Computed values

SnSi8C [R3m] / GFN1-xTB (tight binding) / cell volume V (hexagonal axes, 30 atoms) 615.6 Å³
hexagonal AlZnTb [P6₃/mmc, hexagonal] / r²SCAN / volume of the unit cell 124.4 Å³ / number of atoms in the cell 6
cubic Al₆CuTi [Fm3̄m, cubic] / EAM (force field) / volume of the conventional unit cell 520.9 Å³ / number of formula units Z 4
Na2TlPS4 [I-42m] / PBEsol / volume of the conventional unit cell (16 atoms) 387.7 Å³
rhombohedral antimony tritelluride (Sb₂Te₃) [R3̄m, rhombohedral] / rev-vdW-DF2 / unit-cell volume (hexagonal axes) 489.9 Å³ / number of atoms in the cell 15
triclinic C₁₂H₂₂N₄O₁₀ [P1̄, triclinic] / r2SCAN+rVV10 / unit cell volume 402.2 Å³ / number of formula units Z 1
monoclinic BiTl₂SbS₄ [Pm, monoclinic] / r²SCAN / volume of the conventional unit cell (Z = 1) 216.4 Å³
monoclinic germanium(II) sulfide (GeS) [P2₁/m, monoclinic] / r2SCAN+rVV10 / volume of the conventional unit cell 333.8 Å³ / number of formula units Z 8
orthorhombic InAgNb [Cmcm, orthorhombic] / PET-OMat-S (machine-learned potential) / unit cell volume 231.7 Å³ / number of formula units Z 4
trigonal Pb₂Si₄CGe₅ [P3m1, trigonal] / PET-OMat-S (machine-learned potential) / volume of the conventional unit cell (Z = 1) 273.9 Å³
InSe3 [P1] / r2SCAN+rVV10 / unit cell volume 231.2 Å³ / number of atoms in the cell 8
rhombohedral gallium(II) telluride (GaTe) [R3̄m, rhombohedral] / LDA / unit cell volume (hexagonal axes) 351.1 Å³ / number of atoms in the cell 12
La4InSb2 [I-42d] / r2SCAN+rVV10 / conventional cell volume 921.5 Å³ / number of atoms in the cell 28 / volume per atom 32.91 Å³
OsOCl2 [Immm] / rev-vdW-DF2 / unit cell volume (Z = 2) 147.3 Å³
tetragonal PbZrY [P4/nmm, tetragonal] / PBEsol / unit cell volume 155.6 Å³ / number of atoms in the cell 6 / volume per atom 25.93 Å³
tetragonal ordered Hf₀.₈Ti₀.₂Zn [P4/mmm, tetragonal] / PET-OMat-S+D3(BJ) (machine-learned potential) / volume of the conventional unit cell (10 atoms) 168.5 Å³ / volume per atom 16.85 Å³
orthorhombic In₃Ti [Imm2, orthorhombic] / SevenNet-0 (machine-learned potential) / cell volume V 179.0 Å³ / number of formula units Z 2
tetragonal Sc₆C₂Bi₃ [I4/mmm, tetragonal] / r²SCAN / volume of the unit cell 479.9 Å³ / number of formula units Z 2
ScIn2Al3N6 [P3m1] / PBE / cell volume V 156.4 Å³ / number of formula units Z 1
BiSI [P3m1] / HSE06+D3 / conventional cell volume 92.13 Å³ / number of atoms in the cell 3
orthorhombic ordered In₀.₈Ga₀.₂As₀.₂Sb₀.₈ [Imm2, orthorhombic] / PET-OMat-S (machine-learned potential) / volume of the unit cell (20 atoms) 675.5 Å³
Rh [Amm2] / r²SCAN / cell volume 1296 Å³ / number of atoms in the cell 92
rock-salt ScS [Fm-3m] / PBE / unit cell volume 142.3 Å³ / number of atoms in the cell 8
trigonal NaAsTeO₆ [P312, trigonal] / r²SCAN / cell volume (Z = 1) 111.7 Å³
Ba2SrHg2 [I4/mmm] / r2SCAN+rVV10 / cell volume 385.4 Å³ / number of atoms in the cell 10
orthorhombic Mg₂K₃Br₇ [Cmmm, orthorhombic] / r2SCAN+rVV10 / cell volume V (24 atoms) 728.9 Å³
triclinic GaPOSe₃ [P1, triclinic] / r²SCAN / unit cell volume (Z = 1) 145.9 Å³
cubic MoTi [Fd3̄m, cubic] / HSE03 / conventional cell volume (Z = 8) 252.0 Å³ / volume per atom 15.75 Å³
BaSrIr4Ge4 [Cmmm] / PBEsol / unit-cell volume 387.7 Å³ / number of formula units Z 2 / volume per atom 19.39 Å³
monoclinic BaHOAt [C2/m, monoclinic] / PBEsol / cell volume (Z = 4) 443.3 Å³
tetragonal Co₇SrSi₃ [P4/nmm, tetragonal] / r²SCAN / cell volume (22 atoms) 307.3 Å³
LiWN2 [P63/mmc] / r²SCAN / unit-cell volume 77.52 Å³ / number of formula units Z 2